First-principles data

DFT-HSE06 gives Ga [R-3m] (-2.25% biaxial strain in the (0001) plane, other dimensions held) an electronic DOS in a window of about ±0.4 eV centered on the Fermi energy of 0.138 states/eV per atom.
DFT-HSE06 predicts that an O self-interstitial (Oᵢ) in hexagonal La₂O₃ has a zero-phonon line for electron capture in charge state +1 of 4.73 eV, a Franck–Condon relaxation energy on electron trapping by the +1 charge state of 1.22 eV, a vertical emission energy for radiative electron capture by the +1 state of 3.51 eV and a spectral width of the emission at T = 300 K (e⁻ capture, initial q = +1) of 0.85 eV.
DFT-r2SCAN predicts that TlPF₆ [R3̄, No. 148] has a Bader partial charge averaged over Tl sites of 0.96 e, a Bader partial charge averaged over P sites of 4.00 e and a Bader partial charge averaged over F sites of -0.83 e.
DFT-r2SCAN predicts that Zr₃Fe₂Si₄ [C2/m, No. 12] has a DOS(E_F) of 0.43 per eV per atom.
DFT-PBEsol predicts that ScInAlN₃ [P3m1, No. 156] (under an applied pressure of 4 GPa) has a minimum optical phonon frequency ω_min at the Γ point (imaginary modes negative) of 137.4 cm⁻¹, a Tr(κ_L)/3 at 300 K of 11.71 W/mK, a κ_ph(300 K) perpendicular to the c axis of 12.58 W/mK, a phonon thermal conductivity along the c-axis at 300 K of 9.978 W/mK and a mean κ_lat of the monoisotopic crystal at T = 300 K of 11.72 W/mK.
DFT-r2SCAN gives CuPtF₆ [Cc, No. 9] (at 300 kelvin) a phononic part of the thermal conductivity of 3.0 W/mK, a lattice thermal conductivity κ_pure of isotopically pure material of 3.0 W/mK, a phonon thermal conductivity κ_ph in grains of size 100 nm of 2.4 W/mK, a thermal diffusivity due to phonons of 1.0 mm²/s, an isochoric heat capacity Cv of 2.84 MJ/(m³ K) and a heat-capacity-weighted phonon–phonon linewidth in per cent of frequency of 3.2.
r2SCAN+rVV10 gives HgBiAs [Cmcm] an ε_2^inter(0.5 eV) of 81, an ε_2^inter(0.75 eV) of 122, an ε_2^inter(1 eV) of 101, an ε_2^inter(1.25 eV) of 51, an ε_2^inter(1.5 eV) of 55 and an ε_2^inter(2 eV) of 23.
r2SCAN+DMFT at 600 K with a fixed double counting, paramagnetic gives MgPd₂ [Pnma, No. 62] a paramagnetic DMFT band gap of 0.0 eV, a m*/m_DFT from DMFT of 1.00, an electronic specific heat coefficient γ per formula unit from dynamical mean-field theory of 1.1 mJ/(mol K²), a maximum instantaneous local moment along a single axis (DMFT) of 0.39 Bohr magnetons and a DMFT long-time local moment along one axis in the paramagnetic state, maximum over sites of 0.00 Bohr magnetons.
DFT-r2SCAN predicts that CsIrSe₂ [R3̄m, No. 166] (in the CsIrS₂ lattice) has a static dielectric constant κ of 11.0.
r2SCAN+rVV10 gives CsEuAsS₃ [P2₁/c, No. 14] a magnetic moment of 1.17 Bohr magnetons per atom.
a dielectric-dependent hybrid + SOC predicts that a β-Ga₂O₃/β-AlGaO₃ heterostructure on β-AlGaO₃(001) (remark: this method failed a lab check: barrier for holes) has a valence band offset ΔE_v (positive if lower in β-AlGaO₃) of 0.099 eV.
In experiments on La2Si2O7 (monoclinic, P21/c), the density is 4.85 g/cm³. DFT-r2SCAN predicts that H-type La2Si2O7 [P-1] has a convex hull distance ΔE_hull of 17 meV/atom, a cohesion energy of 6.84 eV/atom and a mass density of 4.97 g/cm^3.
DFT-r2SCAN predicts that the Pt₄PdCu₄ (110) surface [I4/mmm, No. 139] (11.3 Å slab) has a surface energy per unit area of 2.01 J/m².
r2SCAN+rVV10 shifted to the HSE06 gap predicts that C₁₆H₁₆O₅S [P1̄, No. 2] has an energy at which direct absorption first reaches 1 per micrometre of 3.81 eV, a calculated onset energy in excess of the band gap E_g of 0.00 eV, an energy at which direct absorption first reaches 10 per micrometre of 3.81 eV, an absorption coefficient at 589 nm from direct transitions of 0.00 per μm and an ideal solar cell efficiency η (thickness L = 0.5 μm, direct absorption) of 0.2 %.
DFT-r2SCAN gives RuSi [Immm, No. 71] a T_c (μ* = 0.10) of 0.14 K and a T_c (μ* = 0.16) of 0.00 K.
r2SCAN+rVV10 gives Mg₃SiPN₅ [P2₁, No. 4] a magnetic moment of 0.00 Bohr magnetons per atom.
DFT-r2SCAN gives TaNi₉Ge₂ [P4/mmm, No. 123] a calculated fundamental gap including spin–orbit effects of 0.00 eV.
DFT (LDA) gives Zr₂PtS₂Se₄ [P3m1, No. 156] (remark: doubtful: it includes the strain energy of another functional's geometry) a ΔH_f of -1.07 eV/atom.
r2SCAN+rVV10 predicts that the Cd(H₂PO₃)₂·H₂O (010) surface [P1̄, No. 2] (terminated by H over O) has an outward shift δz of outer H atoms with respect to mid-slab of 0.04 angstrom.
r2SCAN+D4 predicts that SbTeSe3 [P21/m] (at 3 GPa) (remark: doubtful: the cell's symmetry or starting geometry may have kept it from a lower structure) has a reflectivity at 589 nm of 43.19 %, a refractive index at a wavelength of 589 nm of 3.151, an optical constant k at λ = 589 nm of 2.225, a refractive index at a wavelength of 193 nm of 1.155 and an optical constant k at λ = 193 nm of 1.784.
DFT-HSE06 predicts that the Si–Sb complex (Siᵢ–Sb_Si) in Si has a binding energy of the complex (isolated defects minus complex) for E_F at the VBM of -0.71 eV and a binding energy of the complex (isolated defects minus complex) for neutral defects of 0.31 eV.
r2SCAN+rVV10 gives AuAlTe₂ [Ibam, No. 72] a mass density of 6.80 g/cm^3, an energy above the convex hull of competing phases of 7 meV/atom and a cohesion energy of 3.48 eV/atom.
DFT-r2SCAN gives Nb₂Cu₃Al [P6₃/mmc, No. 194] a magnetic moment of 0.29 Bohr magnetons per atom.
r2SCAN with HSE06 band edges gives O vacancy in Lu4Hf3O12 [P-1] (site 2i at 0.17 0.43 0.57) (remark: further charges may be stable) a full width at half maximum of the emission band at 300 K for hole capture at charge +1 of 0.69 eV.